DFT results

TiWO4 [C2/m] by DFT (r2SCAN) => unit cell volume 296.2 Å³, number of formula units Z 4
KTiTcS3 [P21/m] by DFT (r2SCAN) => unit cell volume (Z = 2) 251.9 Å³